rhombohedral Ba₂LuBiO₆ (#148) by r2SCAN0 -> calculated E_g 4.84 eV
Ti2CBi (R-3m) by r2SCAN+rVV10 -> ΔH_f -0.62 eV atom⁻¹
2H delafossite AgAlO₂, +4.5% shear strain between [0001] and [11-20] by PBEsol+D3(BJ) -> effective mass of electrons 0.49 m0
orthorhombic BaPt₄B (#62) by r2SCAN -> minimum platinum–boron bond distance d_min 2.07 angstrom, minimum barium–platinum bond distance d_min 3.18 angstrom
monoclinic MgZn₂Te₃ (#9), Mg vacancy defect (v_Mg), in the growth that favours it most by r2SCAN+rVV10 with HSE06 band edges (remark: further charges may be stable) -> E_form (E_F at midgap) 0.64 eV
GaNbO4 (C2/m) by r2SCAN -> absolute value of eQV_zz/h at the niobium nucleus 23.3 MHz, frequency of the uppermost Nb NQR line 3.82 MHz
alpha-ZrI2 (P21/m), electrons by r2SCAN + SOC (remark: The undoped crystal's own electrons and holes change the coefficient by 10 μV/K or more up to 10¹⁸ per cm³ at 300 K, up to 10²⁰ at 600 K and up to 10²⁰ at 900 K, and the second set's often at heavier doping and lower temperature too. Those values hang on the gap, and on giving electrons and holes the same relaxation time. r2SCAN usually makes a gap too narrow) -> Seebeck coefficient (1e+18 cm⁻³ doping, 900 K) -50 uV/K, Seebeck coefficient (1e+19 cm⁻³ doping, 900 K) -66 uV/K, Seebeck coefficient (1e+20 cm⁻³ doping, 900 K) -183 uV/K, Seebeck coefficient (1e+21 cm⁻³ doping, 900 K) -150 uV/K
orthorhombic LaYS₃ (#62) by HSE06 -> ε_inf 6.51, n 2.55, n_max − n_min 0.029, reflectance in the transparent region below the gap 0.191, high-frequency polarizability α_∞ 18.2 Å³ per formula unit
Pd20Sb7 (R-3) by r2SCAN -> Im ε_inter at ħω = 0.5 eV 102, Im ε_inter at ħω = 0.75 eV 56, Im ε_inter at ħω = 1 eV 40, Im ε_inter at ħω = 1.25 eV 27, Im ε_inter at ħω = 1.5 eV 20, Im ε_inter at ħω = 2 eV 16
hexagonal CrNb₃S₆ (#182) by r2SCAN -> calculated E_g 0.00 eV
orthorhombic MgCuAl (#63) by r2SCAN -> Cu 3d orbital occupancy per atom 9.8, centre of gravity of the occupied Cu 3d states with respect to the Fermi energy -3.98 eV, Al 3p orbital occupancy per atom 3.1, centre of gravity of the occupied Al 3p states with respect to the Fermi energy -3.76 eV
RbKMgSnS4 (I222) by HSE06 -> calculated E_g 3.58 eV